First-principles data

Crystal & Space group & System & Functional & C$_{v}$ (r2SCAN, harmonic, T = 298 K) [J/(mol K)] \\
\hline
monoclinic ThCuAsSe & P2$_{1}$/c & element: Cu & r2SCAN, harmonic, at constant volume & 96.0 \\
tetragonal SnGe$_{2}$Si & I$\bar{4}$2d & - & r2SCAN, harmonic, at constant volume & 90.4 \\
tetragonal In$_{2}$SbAs & I$\bar{4}$2d & - & r2SCAN+rVV10, harmonic, at constant volume & 95.6 \\
orthorhombic Sc$_{3}$Co$_{2}$Ge$_{3}$ & Cmcm & - & r2SCAN, harmonic, at constant volume & 184.8 \\
Al2Sn4O10(O2) & P-1 & - & r2SCAN+rVV10, harmonic, at constant volume & 320 \\
Zr2BeGeTe & P-6m2 & element: Ge & r2SCAN+rVV10, harmonic, at constant volume & 108.5 \\
rhombohedral Li$_{4}$YAs$_{2}$ & R$\bar{3}$m & - & r2SCAN, harmonic, at constant volume & 150.5 \\
orthorhombic MgSi$_{3}$C$_{2}$N$_{2}$ & Pmn2$_{1}$ & - & r2SCAN, harmonic, at constant volume & 114.4 \\
monoclinic BiSb$_{7}$O$_{19}$ & Pc & - & r2SCAN, harmonic, at constant volume & 494 \\
Co13Pd2 & P-1 & - & r2SCAN, harmonic, at constant volume & 346 \\
orthorhombic As$_{2}$SeS$_{2}$ & Pmn2$_{1}$ & - & r2SCAN+rVV10, harmonic, at constant volume & 114.0 \\
orthorhombic Sr$_{5}$Ge$_{2}$Te$_{2}$ & Cmce & - & r2SCAN+rVV10, harmonic, at constant volume & 219.6 \\
orthorhombic Nb$_{4}$O$_{5}$ & Cmmm & - & r2SCAN, harmonic, at constant volume & 176.4 \\
trigonal SnGe$_{2}$O$_{6}$ & P$\bar{3}$1m & - & r2SCAN, harmonic, at constant volume & 155.7 \\
tetragonal ScRu$_{2}$Ge$_{2}$ & I4/mmm & element: Sc & r2SCAN, harmonic, at constant volume & 115.5 \\
orthorhombic LiBa$_{3}$Ti$_{5}$Ta$_{3}$O$_{21}$ & Cmc2$_{1}$ & element: Ti & r2SCAN, harmonic, at constant volume & 630 \\